HSE06 gives hexagonal Au$_{5}$Ba (P6/mmm) a cell volume V of 140.8 Å³, a number of atoms in the cell of 6 and a volume per atom of 23.47 Å³. r2SCAN+U predicts that trigonal TiNpCdO$_{6}$ (P$\bar{3}$1c) has a conventional cell volume (18 atoms) of 234.9 Å³ and a volume per atom of 13.05 Å³.